Formula & Symmetry & Method & Remark & Result \\
\hline
LaSi$_2$Ge$_3$ & Imm2 & r²SCAN & - & unit-cell volume (Z = 2) 243.3 Å³ \\
Mn$_2$Na$_3$Se$_4$ & C2/c & r2SCAN+rVV10 & - & unit-cell volume (36 atoms) 845.6 Å³; volume per atom 23.49 Å³ \\
C$_8$H$_{14}$CdCl$_2$N$_6$O$_2$ & P$\bar{1}$ & r2SCAN+rVV10 & - & unit-cell volume (Z = 2) 662.6 Å³ \\
Fe$_2$Cr & P$\bar{3}$m1 & PET-OMat-S (machine-learned potential) & - & unit-cell volume 34.12 Å³; number of atoms in the cell 3 \\
Ga$_2$Ir$_3$Ca & P6/mmm & r²SCAN & - & unit-cell volume (Z = 1) 103.3 Å³; volume per atom 17.21 Å³ \\
LaCuOSe & P4/nmm & PET-MAD-S 1.6 (machine-learned potential) & - & unit-cell volume 144.8 Å³; number of atoms in the cell 8; volume per atom 18.10 Å³ \\
alpha-AgGaO2 & R-3m & r2SCAN, at 300 K with vibrations & - & unit-cell volume (hexagonal axes, 12 atoms) 145.3 Å³ \\
Co$_3$Fe$_5$ & C2 & r²SCAN & - & unit-cell volume (16 atoms) 183.0 Å³; volume per atom 11.44 Å³ \\
yttrium orthoferrite (YFeO$_3$) & R$\bar{3}$c & LDA & - & unit-cell volume (hexagonal axes, 30 atoms) 294.0 Å³; volume per atom 9.801 Å³ \\
Ga1 Ge2 Sc1 Se5 & P3m1 & rev-vdW-DF2 & - & unit-cell volume 204.9 Å³; number of formula units Z 1 \\
PaTlO$_4$ & P4/nbm & GGA-PBEsol & - & unit-cell volume (12 atoms) 157.8 Å³ \\
Sn$_3$Ir$_3$Ru$_3$In$_2$Mg & Imm2 & r2SCAN+SOC & - & unit-cell volume 389.7 Å³; number of formula units Z 2 \\
ordered Cd$_{0.2}$Zn$_{0.8}$O & I$\bar{4}$m2 & r²SCAN & - & unit-cell volume 251.8 Å³; number of atoms in the cell 20 \\
Li$_3$TlKI$_5$ & Cm & HSE & - & unit-cell volume 704.0 Å³; number of atoms in the cell 20; volume per atom 35.20 Å³ \\
Ti$_2$Mg$_{15}$O$_{14}$NF$_4$ & P2/m & r²SCAN & - & unit-cell volume (72 atoms) 701.3 Å³ \\
Be7Se2Br10 & C222 & GGA-PBE & - & unit-cell volume 886.5 Å³; number of atoms in the cell 38 \\
BaLaNiTe3 & Cmcm & r2SCAN+rVV10 & - & unit-cell volume (24 atoms) 785.8 Å³; volume per atom 32.74 Å³ \\
AlLaSe$_3$ & R3c & GGA-PBE & - & unit-cell volume (hexagonal axes, Z = 6) 966.0 Å³; volume per atom 32.20 Å³ \\
Zn$_2$VHf & P4/nmm & r²SCAN & - & unit-cell volume 126.3 Å³; number of formula units Z 2 \\
CuAl3 & P4/mmm & r2SCAN+D4 & - & unit-cell volume (4 atoms) 57.61 Å³ \\
rock-salt ZnS & Fm-3m & r²SCAN & - & unit-cell volume 129.7 Å³; number of atoms in the cell 8 \\
La$_3$GeC & Pm$\bar{3}$m & r2SCAN+rVV10 & - & unit-cell volume (5 atoms) 134.3 Å³; volume per atom 26.87 Å³ \\
MgGaZn$_2$ & P$\bar{1}$ & r²SCAN & - & unit-cell volume (4 atoms) 66.19 Å³ \\
LuCa$_2$S$_3$ & P$\bar{3}$m1 & HSE & - & unit-cell volume 129.5 Å³; number of atoms in the cell 6; volume per atom 21.58 Å³ \\
WMo5Rh6 & Cmmm & r²SCAN & - & unit-cell volume 348.2 Å³; number of atoms in the cell 24 \\
C$_{12}$H$_8$F$_2$N$_2$ & P2$_1$/c & r2SCAN+rVV10 & - & unit-cell volume (Z = 2) 468.5 Å³ \\
Sn$_2$BiKO$_6$ & P4/mmm & GGA-PBEsol & doubtful & unit-cell volume 132.4 Å³; number of atoms in the cell 10 \\
V$_2$MoCr & Fm$\bar{3}$m & GGA-PBEsol & - & unit-cell volume 208.0 Å³; number of atoms in the cell 16 \\
Sr2ZnO3 & Immm & AM05 & - & unit-cell volume (Z = 2) 178.6 Å³; volume per atom 14.88 Å³ \\
GaAlO$_3$ & R$\bar{3}$ & GGA-PBE & - & unit-cell volume (hexagonal axes, 30 atoms) 282.8 Å³; volume per atom 9.425 Å³ \\
TiNb$_3$Ta$_4$ & P4/mmm & GGA-PBEsol & - & unit-cell volume (8 atoms) 139.5 Å³ \\
copper(II) sulfide (CuS) & P6$_3$/mmc & GGA-PBE & - & unit-cell volume 59.80 Å³; number of formula units Z 2 \\